Computed values

CuPt intermetallic (space group Pmma) was studied in PET-OMat-S (machine-learned potential), where its unit cell volume equals 55.23 Å³ and its number of formula units Z equals 2.